Calculated properties

KBe2(BO3)F2 (R-3c, rhombohedral), CB electrons
functional: HSE06+SOC
peak relaxation-time-normalized power factor at 300 K: 3.2 ×10¹⁰ W/(m K² s)
peak relaxation-time-normalized power factor at 600 K: 9.6 ×10¹⁰ W/(m K² s)
peak relaxation-time-normalized power factor at 900 K: 18 ×10¹⁰ W/(m K² s)

HfTiO4 (I41/a), holes
functional: HSE06+SOC
peak relaxation-time-normalized power factor at 300 K: 15 ×10¹⁰ W/(m K² s)
peak relaxation-time-normalized power factor at 600 K: 37 ×10¹⁰ W/(m K² s)
peak relaxation-time-normalized power factor at 900 K: 46 ×10¹⁰ W/(m K² s)

Ba2CaGa2P4 (C2/m), electrons
functional: r2SCAN+SOC
remark: The undoped crystal's own electrons and holes change the coefficient by 10 μV/K or more up to 10¹⁸ per cm³ at 600 K and up to 10¹⁹ at 900 K, and the second set's often at heavier doping and lower temperature too. Those values hang on the gap, and on giving electrons and holes the same relaxation time. r2SCAN usually makes a gap too narrow. HSE06 gives these bands a gap of 0.86 eV
maximum power factor divided by relaxation time at 300 K with a Seebeck coefficient magnitude of at least 100 μV/K: 11 ×10¹⁰ W/(m K² s)

barium magnesium platinum oxide Ba3MgPtO6 (R-3c, rhombohedral), CB electrons
functional: HSE06+SOC
remark: The electrons are so heavy that they may hop rather than move in bands, which the calculation assumes
peak relaxation-time-normalized power factor at 300 K: 12 ×10¹⁰ W/(m K² s)
peak relaxation-time-normalized power factor at 600 K: 14 ×10¹⁰ W/(m K² s)
peak relaxation-time-normalized power factor at 900 K: 13 ×10¹⁰ W/(m K² s)

lithium niobium oxide Li2Nb4O11 (C2/c, monoclinic), CB electrons
functional: r2SCAN+SOC
peak relaxation-time-normalized power factor at 300 K: 15 ×10¹⁰ W/(m K² s)
peak relaxation-time-normalized power factor at 600 K: 20 ×10¹⁰ W/(m K² s)

Mg4B6O12S (I-43m, cubic), CB electrons
functional: r2SCAN+SOC
peak relaxation-time-normalized power factor at 300 K: 2.9 ×10¹⁰ W/(m K² s)
peak relaxation-time-normalized power factor at 600 K: 8.0 ×10¹⁰ W/(m K² s)
peak relaxation-time-normalized power factor at 900 K: 14 ×10¹⁰ W/(m K² s)

BiMgTeO6 (P-31c), electrons
functional: HSE06+SOC
peak relaxation-time-normalized power factor at 300 K: 8.4 ×10¹⁰ W/(m K² s)
peak relaxation-time-normalized power factor at 600 K: 1.4 ×10¹⁰ W/(m K² s)

potassium antimonide KSb2 (C2/m, monoclinic), CB electrons
functional: r2SCAN+SOC
remark: The undoped crystal's own electrons and holes change the coefficient by 10 μV/K or more up to 10¹⁸ per cm³ at 600 K and up to 10¹⁹ at 900 K, and the second set's often at heavier doping and lower temperature too. Those values hang on the gap, and on giving electrons and holes the same relaxation time. r2SCAN usually makes a gap too narrow. HSE06 gives these bands a gap of 0.64 eV
maximum power factor divided by relaxation time at 300 K with a Seebeck coefficient magnitude of at least 100 μV/K: 3.8 ×10¹⁰ W/(m K² s)
maximum power factor divided by relaxation time at 600 K with a Seebeck coefficient magnitude of at least 100 μV/K: 25 ×10¹⁰ W/(m K² s)

copper phosphide CuP2 (P21/c, monoclinic), p-type carriers
functional: HSE06+SOC
maximum power factor divided by relaxation time at 300 K with a Seebeck coefficient magnitude of at least 100 μV/K: 25 ×10¹⁰ W/(m K² s)

calcium hafnium titanium oxide Ca2HfTiO6 (P21/c, monoclinic), CB electrons
functional: HSE06+SOC
peak relaxation-time-normalized power factor at 300 K: 25 ×10¹⁰ W/(m K² s)
peak relaxation-time-normalized power factor at 600 K: 56 ×10¹⁰ W/(m K² s)
peak relaxation-time-normalized power factor at 900 K: 78 ×10¹⁰ W/(m K² s)

Cu2HfSeS2 (C2/m), holes
functional: r2SCAN+SOC
remark: The undoped crystal's own electrons and holes change the coefficient by 10 μV/K or more up to 10¹⁹ per cm³ at 900 K, and the second set's often at heavier doping and lower temperature too. Those values hang on the gap, and on giving electrons and holes the same relaxation time. r2SCAN usually makes a gap too narrow
peak relaxation-time-normalized power factor at 300 K: 10 ×10¹⁰ W/(m K² s)
peak relaxation-time-normalized power factor at 600 K: 27 ×10¹⁰ W/(m K² s)
peak relaxation-time-normalized power factor at 900 K: 41 ×10¹⁰ W/(m K² s)

Bi3O4F (P2/c, monoclinic), p-type carriers
functional: r2SCAN+SOC
peak relaxation-time-normalized power factor at 300 K: 6.9 ×10¹⁰ W/(m K² s)
peak relaxation-time-normalized power factor at 600 K: 13 ×10¹⁰ W/(m K² s)
peak relaxation-time-normalized power factor at 900 K: 17 ×10¹⁰ W/(m K² s)